CuScS2 (copper scandium sulfide) (P3m1); DFT-HSE06; total magnetization per formula unit: 0.00 μ_B
BaLuF5 (barium lutetium fluoride) (I4/mcm); DFT-r2SCAN; total magnetization per formula unit: 0.00 μ_B